1. Ni3Ge in P63/mmc, +2.4% uniaxial strain along [1-100]: r2SCAN+rVV10 cell volume per atom 11 A^3/atom
2. NaKS in Pnma, vacant sulfur site, in the growth that favours it most: r2SCAN with HSE06 band edges (remark: further charges may be stable) formation energy in the +2 charge state with the Fermi level at the valence band maximum -3.08 eV, formation energy in the +1 charge state with the Fermi level at the valence band maximum -1.71 eV, formation energy in the 0 charge state with the Fermi level at the valence band maximum 0.97 eV
3. Na2MnSiO4 (sodium manganese silicate) in Pc: r2SCAN+U shifted to the HSE06 gap n(0) 1.61, clamped-ion dielectric permittivity ε(∞) 2.58, real part of the complex refractive index at 589 nm 1.63, Δn(λ → ∞) 0.012, birefringence (λ = 589 nm) 0.013, Abbe no. 45
4. ordered W0.5Mo0.5SiC2 in P3m1, -1% uniaxial strain along [0001]: DFT-r2SCAN lowest zone-center optical phonon frequency (negative if imaginary) 83.51 1/cm
5. ordered Zn0.5Hg0.5Se0.25S0.75 in P1: DFT-PBEsol formation energy from the elements -0.4 eV atom⁻¹
6. Mo2VSn2Te10 in P-3m1: DFT-HSE06 largest on-site spin moment 1.982 μ_B
7. Ca2NiNbO6 in P21/m: DFT-r2SCAN computed E_gap 0.0 eV
8. B20 AlPt, iridium replacing aluminum, 1 in 32: DFT-HSE06 substitutional energy 3.7 eV